1. KSmP2S6 (P21): DFT (r2SCAN) volume of the unit cell 488.8 Å³, number of formula units Z 2